DFT (r2SCAN) predicts that BaInGa (C2/m) has an energy above hull of 34 meV/atom, a cohesive energy of 3.01 eV/atom, a states at Fermi level of 0.16 per eV per atom, an unenhanced Sommerfeld coefficient of 1.14 mJ/(mol K²) and a density of 6.10 g/cm³.

DFT (r2SCAN) gives Al4Mg4La5 (I4/m) an energy above hull of 76 meV/atom, a cohesive energy of 3.41 eV/atom, a states at Fermi level of 0.70 per eV per atom, an unenhanced Sommerfeld coefficient of 21.3 mJ/(mol K²) and a density of 4.12 g/cm³.

DFT (r2SCAN) predicts that SnGa4Ba2Ge3 (P-4m2) has an energy above hull of 92 meV/atom, a cohesive energy of 3.42 eV/atom, a states at Fermi level of 0.32 per eV per atom, an unenhanced Sommerfeld coefficient of 7.7 mJ/(mol K²), a density of 6.13 g/cm³ and a formation energy with spin-orbit coupling of -0.392 eV/atom.

DFT (r2SCAN) gives NiCoZr6 (Amm2) an energy above hull of 14 meV/atom, a cohesive energy of 5.62 eV/atom, a states at Fermi level of 0.95 per eV per atom, an unenhanced Sommerfeld coefficient of 17.92 mJ/(mol K²) and a density of 6.97 g/cm³.

DFT (r2SCAN) predicts that In4NiCoSc2 (Amm2) has an energy above hull of 75 meV/atom, a cohesive energy of 3.72 eV/atom, a states at Fermi level of 0.63 per eV per atom, an unenhanced Sommerfeld coefficient of 11.84 mJ/(mol K²) and a density of 7.28 g/cm³.

DFT (r2SCAN) predicts that Sn6Ru4Mg (I-42m) has an energy above hull of 45 meV/atom, a cohesive energy of 4.35 eV/atom, a states at Fermi level of 0.48 per eV per atom, an unenhanced Sommerfeld coefficient of 12.3 mJ/(mol K²), a density of 8.26 g/cm³ and a formation energy with spin-orbit coupling of -0.127 eV/atom.

r2SCAN+rVV10 predicts that La5As4S (Immm) has an energy above hull of 4 meV/atom, a cohesive energy of 5.63 eV/atom, a states at Fermi level of 0.24 per eV per atom, an unenhanced Sommerfeld coefficient of 5.6 mJ/(mol K²) and a density of 5.96 g/cm³.

r2SCAN+rVV10 gives ZrCe3K4S8 (R-3m) an energy above hull of 37 meV/atom, a cohesive energy of 4.97 eV/atom, a states at Fermi level of 0.20 per eV per atom, an unenhanced Sommerfeld coefficient of 7.5 mJ/(mol K²) and a density of 3.61 g/cm³.

DFT (r2SCAN) predicts that MgSr4 (I4/mmm) has an energy above hull of 23 meV/atom, a cohesive energy of 1.79 eV/atom, a states at Fermi level of 1.00 per eV per atom, an unenhanced Sommerfeld coefficient of 11.80 mJ/(mol K²) and a density of 2.53 g/cm³.

r2SCAN+rVV10 predicts that AuRuSb6 (C2/m) has an energy above hull of 19 meV/atom, a cohesive energy of 3.52 eV/atom, a states at Fermi level of 0.44 per eV per atom, an unenhanced Sommerfeld coefficient of 8.32 mJ/(mol K²), a density of 8.08 g/cm³ and a formation energy with spin-orbit coupling of -0.116 eV/atom.

DFT (r2SCAN) predicts that FeCrVTi (P4mm) has an energy above hull of 56 meV/atom, a cohesive energy of 4.44 eV/atom, a states at Fermi level of 0.68 per eV per atom, an unenhanced Sommerfeld coefficient of 6.40 mJ/(mol K²) and a density of 6.47 g/cm³.

r2SCAN+U+rVV10 predicts that Fe2Na3Br8 (C2/m) has an energy above hull of 66 meV/atom, a states at Fermi level of 0.41 per eV per atom, an unenhanced Sommerfeld coefficient of 12.6 mJ/(mol K²) and a density of 3.60 g/cm³.

DFT (r2SCAN) gives Mg6La2Ca (P6/mmm) an energy above hull of 55 meV/atom, a cohesive energy of 2.33 eV/atom, a states at Fermi level of 0.73 per eV per atom, an unenhanced Sommerfeld coefficient of 15.57 mJ/(mol K²) and a density of 2.98 g/cm³.

DFT (r2SCAN) gives Zn2CuSr (R3m) an energy above hull of 0.0 meV/atom, a cohesive energy of 2.37 eV/atom, a states at Fermi level of 0.42 per eV per atom, an unenhanced Sommerfeld coefficient of 4.00 mJ/(mol K²) and a density of 5.41 g/cm³.

DFT (r2SCAN) predicts that Pt2EuLaGe4 (Amm2) has an energy above hull of 0.0 meV/atom, a cohesive energy of 5.05 eV/atom, a states at Fermi level of 0.54 per eV per atom, an unenhanced Sommerfeld coefficient of 10.24 mJ/(mol K²), a density of 9.59 g/cm³ and a formation energy with spin-orbit coupling of -0.925 eV/atom.

DFT (r2SCAN) gives GaZnPt2Sc4 (R-3m) an energy above hull of 29 meV/atom, a cohesive energy of 4.91 eV/atom, a states at Fermi level of 0.44 per eV per atom, an unenhanced Sommerfeld coefficient of 8.40 mJ/(mol K²), a density of 8.10 g/cm³ and a formation energy with spin-orbit coupling of -0.929 eV/atom.

r2SCAN+U+rVV10 gives NiAgBr4 (P2/m) an energy above hull of 35 meV/atom, a states at Fermi level of 0.45 per eV per atom, an unenhanced Sommerfeld coefficient of 6.30 mJ/(mol K²) and a density of 5.33 g/cm³.

DFT (r2SCAN) predicts that SnNiCa (C2/m) has an energy above hull of 14 meV/atom, a cohesive energy of 3.82 eV/atom, a states at Fermi level of 0.55 per eV per atom, an unenhanced Sommerfeld coefficient of 3.90 mJ/(mol K²), a density of 5.43 g/cm³ and a formation energy with spin-orbit coupling of -0.488 eV/atom.

DFT (r2SCAN) gives RuMg23Y6 (Fm-3m) an energy above hull of 0.0 meV/atom, a cohesive energy of 2.46 eV/atom, a states at Fermi level of 0.67 per eV per atom, an unenhanced Sommerfeld coefficient of 47.1 mJ/(mol K²) and a density of 2.71 g/cm³.

DFT (r2SCAN) gives Cu2Y2Si (C2/c) an energy above hull of 94 meV/atom, a cohesive energy of 4.58 eV/atom, a states at Fermi level of 0.59 per eV per atom, an unenhanced Sommerfeld coefficient of 7.00 mJ/(mol K²) and a density of 5.86 g/cm³.

DFT (r2SCAN) predicts that Ga4Ni5La2 (Fmmm) has an energy above hull of 39 meV/atom, a cohesive energy of 4.36 eV/atom, a states at Fermi level of 0.64 per eV per atom, an unenhanced Sommerfeld coefficient of 16.5 mJ/(mol K²) and a density of 7.64 g/cm³.

DFT (r2SCAN) gives Y3Cu9Al2 (Immm) an energy above hull of 42 meV/atom, a cohesive energy of 4.18 eV/atom, a states at Fermi level of 0.47 per eV per atom, an unenhanced Sommerfeld coefficient of 15.5 mJ/(mol K²) and a density of 6.64 g/cm³.

DFT (r2SCAN) predicts that CuGe2P3 (Imm2) has an energy above hull of 5 meV/atom, a cohesive energy of 3.77 eV/atom, a states at Fermi level of 0.03 per eV per atom, an unenhanced Sommerfeld coefficient of 0.48 mJ/(mol K²) and a density of 4.37 g/cm³. Experimentally, CuGe2P3 (phase not stated) has a density of 4.318 g/cm³.

DFT (r2SCAN) predicts that Co5Mn3 (Cmmm) has an energy above hull of 18 meV/atom, a cohesive energy of 4.31 eV/atom, a states at Fermi level of 0.41 per eV per atom, an unenhanced Sommerfeld coefficient of 7.76 mJ/(mol K²) and a density of 8.22 g/cm³.

DFT (r2SCAN) gives Al6Ru5Mn (Cmmm) an energy above hull of 14 meV/atom, a cohesive energy of 5.40 eV/atom, a states at Fermi level of 0.40 per eV per atom, an unenhanced Sommerfeld coefficient of 11.4 mJ/(mol K²) and a density of 7.46 g/cm³.

DFT (r2SCAN) gives Rh3Gd5 (P63/mcm) an energy above hull of 20 meV/atom, a cohesive energy of 5.19 eV/atom, a states at Fermi level of 0.59 per eV per atom, an unenhanced Sommerfeld coefficient of 11.20 mJ/(mol K²) and a density of 9.54 g/cm³.

DFT (r2SCAN) gives Sc2CuSi (Amm2) an energy above hull of 37 meV/atom, a cohesive energy of 4.73 eV/atom, a states at Fermi level of 0.49 per eV per atom, an unenhanced Sommerfeld coefficient of 4.64 mJ/(mol K²) and a density of 4.12 g/cm³.

DFT (r2SCAN) predicts that Ga4Ni (Im-3m) has an energy above hull of 119 meV/atom, a cohesive energy of 3.31 eV/atom, a states at Fermi level of 0.45 per eV per atom, an unenhanced Sommerfeld coefficient of 5.30 mJ/(mol K²) and a density of 6.64 g/cm³.

DFT (r2SCAN) gives Zn2La2Si3 (Cmcm) an energy above hull of 104 meV/atom, a cohesive energy of 4.11 eV/atom, a states at Fermi level of 0.35 per eV per atom, an unenhanced Sommerfeld coefficient of 5.74 mJ/(mol K²) and a density of 5.68 g/cm³.

r2SCAN+rVV10 gives CeAuI6 (P-1) an energy above hull of 84 meV/atom, a cohesive energy of 2.88 eV/atom, a states at Fermi level of 0.36 per eV per atom, an unenhanced Sommerfeld coefficient of 6.80 mJ/(mol K²), a density of 5.58 g/cm³ and a formation energy with spin-orbit coupling of -0.765 eV/atom.

DFT (r2SCAN) predicts that Ga2Au3Cs (Pnma) has an energy above hull of 0.0 meV/atom, a cohesive energy of 3.12 eV/atom, a states at Fermi level of 0.32 per eV per atom, an unenhanced Sommerfeld coefficient of 4.56 mJ/(mol K²), a density of 10.42 g/cm³ and a formation energy with spin-orbit coupling of -0.355 eV/atom.

r2SCAN+rVV10 predicts that NbBSe (R-3m) has an energy above hull of 0.0 meV/atom, a cohesive energy of 6.19 eV/atom, a states at Fermi level of 0.20 per eV per atom, an unenhanced Sommerfeld coefficient of 1.41 mJ/(mol K²) and a density of 6.68 g/cm³.